K$_3$Cu$_3$As$_2$ (R$\bar{3}$m) was studied in r2SCAN + SOC (remark: The undoped crystal's own electrons and holes change the coefficient by 10 μV/K or more up to 10¹⁸ per cm³ at 900 K, and the second set's often at heavier doping and lower temperature too. Those values hang on the gap, and on giving electrons and holes the same relaxation time. r2SCAN usually makes a gap too narrow. HSE06 gives these bands a gap of 2.04 eV), where its Seebeck coefficient S of the undoped material at 900 K equals -616 μV K⁻¹.
Within r2SCAN + SOC, SrZnSi (P6$_3$/mmc) (remark: The undoped crystal's own electrons and holes change the coefficient by 10 μV/K or more up to 10²⁰ per cm³ at 300 K, up to 10²⁰ at 600 K and up to 10²¹ at 900 K, and the second set's often at heavier doping and lower temperature too. Those values, of which some even have their sign reversed, hang on the overlap, and on giving electrons and holes the same relaxation time. r2SCAN can close a real gap. HSE06 gives these bands no gap) is found to have an intrinsic S at T = 300 K (DOS scattering model) of 16 μV K⁻¹, an intrinsic S at T = 600 K (DOS scattering model) of 42 μV K⁻¹ and an intrinsic S at T = 900 K (DOS scattering model) of 48 μV K⁻¹.
Within r²SCAN, SrAl$_9$ZrO$_{15}$(BO$_3$) (P6$_3$) is found to have a computed E$_g$ of 5.82 eV.
Within r²SCAN, Sc4IrGe8 (Pmm2) is found to have a mean imaginary dielectric constant ε₂ due to interband transitions at wavelengths of 800 to 2500 nm of 48.
Within r²SCAN, Ca$_4$DyO(BO$_3$)$_3$ (Cm) (remark: 4f levels left out) is found to have a hull distance of 3 meV atom⁻¹ and a ρ of 3.85 g/cm³.
amorphous Al0.7Ti0.3O1.41N0.16 on GaN was studied in r²SCAN (remark: a learned potential made the glass), where its dielectric film density equals 3.079 g/cm³ and its optical dielectric constant of the insulator equals 3.427.
Within HISS, NiCu (Pm$\bar{3}$m) is found to have a magnetic moment of 0.33 μ_B/atom.
Within SevenNet-l3i5 (machine-learned potential), Ti$_2$Co$_3$Cu$_2$ (R3m) is found to have a volume per atom of 12.6 Å³ per atom.